Simulation summary

* orthorhombic Ni₂Pt₂Cu (space group Immm, #71): r²SCAN d(log moment)/d(log volume) 1.00, incompressibility K 218 GPa
* rhombohedral LaY₃Co₈ (space group R3m, #160): r²SCAN d(log moment)/d(log volume) 1.15
* cubic Nb₆InBi (space group Pm3̄, #200): r²SCAN d(log moment)/d(log volume) 4.80, incompressibility K 163 GPa
* tetragonal Y₅Si₂Sb (space group I4/mcm, #140): r²SCAN d(log moment)/d(log volume) -0.66, incompressibility K 63.1 GPa
* rhombohedral Ti₄Ni₃Pd (space group R3̄m, #166): r²SCAN d(log moment)/d(log volume) 1.65, incompressibility K 165 GPa
* tetragonal FePdPt₄P (space group P4/mmm, #123): r²SCAN d(log moment)/d(log volume) 0.20, incompressibility K 229 GPa
* tetragonal Cu₂NiSbS₄ (space group I4̄2m, #121): r²SCAN d(log moment)/d(log volume) 3.02, incompressibility K 70.6 GPa
* orthorhombic VGe (space group Cmcm, #63): r²SCAN d(log moment)/d(log volume) 5.54, incompressibility K 118 GPa
* orthorhombic Sc₂Mn₅B₄ (space group Fmmm, #69): r²SCAN d(log moment)/d(log volume) 1.43, incompressibility K 159 GPa
* MgIr2O6 (space group P42/mnm): r²SCAN d(log moment)/d(log volume) 2.64, incompressibility K 224 GPa
* tetragonal Y₅ScCu₄ (space group P4/mmm, #123): r²SCAN d(log moment)/d(log volume) 0.15, incompressibility K 65.6 GPa
* tetragonal ordered Ba₂In₀.₅Ga₀.₅ (space group P4/mmm, #123): r2SCAN+rVV10 d(log moment)/d(log volume) 2.20, incompressibility K 14.6 GPa
* hexagonal Y₆ZnSb₂ (space group P6̄2m, #189): r2SCAN+rVV10 d(log moment)/d(log volume) 0.28, incompressibility K 62.5 GPa
* tetragonal Sc₅Si₂As (space group I4/mcm, #140): r²SCAN d(log moment)/d(log volume) 0.85, incompressibility K 87.7 GPa
* rhombohedral Ti₄V(PO₄)₆ (space group R3̄, #148): r2SCAN+U d(log moment)/d(log volume) -0.01, incompressibility K 112 GPa
* monoclinic Ca₂HfRuO₆ (space group P2₁/c, #14): r²SCAN d(log moment)/d(log volume) 0.06, incompressibility K 180 GPa